First-principles data

formula  symmetry  case  theory  result
BeP2 (beryllium diphosphide)  C2/c, No. 15  p-type transport  HSE06 with spin–orbit coupling  highest power factor over relaxation time (with a coefficient of at least 100 microvolt per K, 300 K) 9.4 ×10¹⁰ W/(m K² s)
Bi1 F1 O6 Ta2  Imma, No. 74  free carriers (electrons)  r2SCAN with spin–orbit coupling  highest power factor over relaxation time (300 K) 6.2 ×10¹⁰ W/(m K² s); highest power factor over relaxation time (600 K) 16 ×10¹⁰ W/(m K² s); highest power factor over relaxation time (900 K) 25 ×10¹⁰ W/(m K² s)
AgIr(SO4)2  C2/m  electrons  r2SCAN with spin–orbit coupling  highest power factor over relaxation time (300 K) 28 ×10¹⁰ W/(m K² s); highest power factor over relaxation time (600 K) 46 ×10¹⁰ W/(m K² s); highest power factor over relaxation time (900 K) 52 ×10¹⁰ W/(m K² s)
BiAsO4  P21/c  holes  r2SCAN with spin–orbit coupling  highest power factor over relaxation time (300 K) 14 ×10¹⁰ W/(m K² s); highest power factor over relaxation time (600 K) 18 ×10¹⁰ W/(m K² s); highest power factor over relaxation time (900 K) 19 ×10¹⁰ W/(m K² s)
SrBiO3  R3  electrons  r2SCAN with spin–orbit coupling  highest power factor over relaxation time (300 K) 13 ×10¹⁰ W/(m K² s); highest power factor over relaxation time (600 K) 12 ×10¹⁰ W/(m K² s); highest power factor over relaxation time (900 K) 9.7 ×10¹⁰ W/(m K² s)
Pb3 Sn1 Te4  Pm-3m, No. 221  p-type transport  HSE06 with spin–orbit coupling  highest power factor over relaxation time (300 K) 45 ×10¹⁰ W/(m K² s); highest power factor over relaxation time (600 K) 80 ×10¹⁰ W/(m K² s); highest power factor over relaxation time (900 K) 100 ×10¹⁰ W/(m K² s)
Be1 Cd1 S2  I-42d, No. 122  p-type transport  HSE06 with spin–orbit coupling  highest power factor over relaxation time (with a coefficient of at least 100 microvolt per K, 300 K) 15 ×10¹⁰ W/(m K² s)
antiferroelectric sodium cyanide  -  free carriers (electrons)  HSE06 with spin–orbit coupling  highest power factor over relaxation time (300 K) 32 ×10¹⁰ W/(m K² s); highest power factor over relaxation time (600 K) 65 ×10¹⁰ W/(m K² s); highest power factor over relaxation time (900 K) 86 ×10¹⁰ W/(m K² s)
Ca6 F1 N1 Si2  Fm-3m, No. 225  p-type transport  HSE06 with spin–orbit coupling  highest power factor over relaxation time (300 K) 12 ×10¹⁰ W/(m K² s); highest power factor over relaxation time (600 K) 31 ×10¹⁰ W/(m K² s); highest power factor over relaxation time (900 K) 54 ×10¹⁰ W/(m K² s)
C2H2N8O3Pb  C2/c, No. 15  free carriers (electrons)  HSE06 with spin–orbit coupling  highest power factor over relaxation time (300 K) 8.5 ×10¹⁰ W/(m K² s); highest power factor over relaxation time (600 K) 12 ×10¹⁰ W/(m K² s); highest power factor over relaxation time (900 K) 12 ×10¹⁰ W/(m K² s)
GaH2(BH4) (gallaborane)  C2/c, No. 15  p-type transport  HSE06 with spin–orbit coupling  highest power factor over relaxation time (300 K) 10 ×10¹⁰ W/(m K² s); highest power factor over relaxation time (600 K) 22 ×10¹⁰ W/(m K² s); highest power factor over relaxation time (900 K) 28 ×10¹⁰ W/(m K² s)
BeCdSi2As4  I-4  electrons  r2SCAN with spin–orbit coupling  highest power factor over relaxation time (300 K) 17 ×10¹⁰ W/(m K² s); highest power factor over relaxation time (600 K) 59 ×10¹⁰ W/(m K² s); highest power factor over relaxation time (900 K) 100 ×10¹⁰ W/(m K² s)